- LaTe₂O₅Cl (#38): r2SCAN+rVV10 unit cell volume (Z = 2) 315.2 Å³, volume per atom 17.51 Å³
- Zn₄S₃O (#8): PBEsol+D3 unit cell volume 272.8 Å³, number of atoms in the cell 16, volume per atom 17.05 Å³
- K₄PdPtS₄ (#8): revPBE0 unit cell volume 517.2 Å³, number of atoms in the cell 20
- B1 RbI: LDA unit cell volume 358.1 Å³, number of formula units Z 4, volume per atom 44.76 Å³
- TiSnO₄ (#119): MACE-MPA-0 (machine-learned potential) unit-cell volume 156.4 Å³, number of atoms in the cell 12
- SrNiO₃ (#62): r2SCAN+U unit cell volume 240.8 Å³, number of formula units Z 4, volume per atom 12.04 Å³
- Fe3RuPt4 (I4/mmm): MACE-MPA-0 (machine-learned potential) (remark: not the ground state) volume of the unit cell 228.9 Å³, number of formula units Z 2
- Zr₅Al₃C (#193): PBEsol unit cell volume (Z = 2) 327.5 Å³
- Fe₅Co₂Al₇ (#10): r²SCAN conventional cell volume 170.8 Å³, number of atoms in the cell 14
- CdZn₂Te₃ (#20): PBE cell volume V (Z = 4) 758.7 Å³, volume per atom 31.61 Å³
- BaSnS2 (P21/c): HSE06+D3 unit cell volume (16 atoms) 438.4 Å³
- ZrRhP (#216): r²SCAN conventional cell volume (Z = 4) 211.7 Å³
- SrCoO2 (I-42d): r²SCAN unit cell volume (16 atoms) 221.3 Å³
- RbScS2 (R-3m): r²SCAN volume of the conventional unit cell (hexagonal axes) 292.1 Å³, number of atoms in the cell 12
- MnNb₁₁As₂Te₁₄ (#6): r²SCAN volume of the unit cell (Z = 1) 715.1 Å³
- Zn₂ZrGeN₄ (#14): r²SCAN unit-cell volume (32 atoms) 409.6 Å³, volume per atom 12.80 Å³